r²SCAN+U run on Li2CeMoF8 (P-1) finished: mean atoms-in-molecules (AIM) basin volume for Li = 3.1 Å³, mean atoms-in-molecules (AIM) basin volume for Ce = 18.1 Å³, mean atoms-in-molecules (AIM) basin volume for Mo = 12.7 Å³, mean atoms-in-molecules (AIM) basin volume for F = 14.4 Å³
DFT-r2SCAN run on Rb3Dy2HoO6 (C2/m) finished: mean atoms-in-molecules (AIM) basin volume for Rb = 22.8 Å³, mean atoms-in-molecules (AIM) basin volume for Dy = 13.9 Å³, mean atoms-in-molecules (AIM) basin volume for Ho = 13.5 Å³, mean atoms-in-molecules (AIM) basin volume for O = 15.7 Å³
DFT-r2SCAN run on La4CoIn12 (Im-3m) finished: mean atoms-in-molecules (AIM) basin volume for La = 23.9 Å³, mean atoms-in-molecules (AIM) basin volume for Co = 16.7 Å³, mean atoms-in-molecules (AIM) basin volume for In = 26.8 Å³
DFT-r2SCAN run on La2RhIn6Sn2 (P4/mmm) finished: mean atoms-in-molecules (AIM) basin volume for La = 23.1 Å³, mean atoms-in-molecules (AIM) basin volume for Rh = 22.0 Å³, mean atoms-in-molecules (AIM) basin volume for In = 25.0 Å³, mean atoms-in-molecules (AIM) basin volume for Sn = 30.6 Å³
DFT-r2SCAN run on Li2ZnN2H2 (Pbcn) finished: mean atoms-in-molecules (AIM) basin volume for Li = 3.0 Å³, mean atoms-in-molecules (AIM) basin volume for Zn = 12.1 Å³, mean atoms-in-molecules (AIM) basin volume for N = 16.7 Å³, mean atoms-in-molecules (AIM) basin volume for H = 3.9 Å³
r²SCAN+U run on RbNaNpCl5 (C2/c) finished: mean atoms-in-molecules (AIM) basin volume for Rb = 30.6 Å³, mean atoms-in-molecules (AIM) basin volume for Na = 10.3 Å³, mean atoms-in-molecules (AIM) basin volume for Np = 21.3 Å³, mean atoms-in-molecules (AIM) basin volume for Cl = 38.5 Å³
DFT-r2SCAN run on Ca8PtAg2 (Cm) finished: mean atoms-in-molecules (AIM) basin volume for Ca = 22.3 Å³, mean atoms-in-molecules (AIM) basin volume for Pt = 59.9 Å³, mean atoms-in-molecules (AIM) basin volume for Ag = 61.9 Å³
DFT-r2SCAN run on Ca2RhPt3As4 (P-4m2) finished: mean atoms-in-molecules (AIM) basin volume for Ca = 13.7 Å³, mean atoms-in-molecules (AIM) basin volume for Rh = 19.5 Å³, mean atoms-in-molecules (AIM) basin volume for Pt = 22.9 Å³, mean atoms-in-molecules (AIM) basin volume for As = 18.3 Å³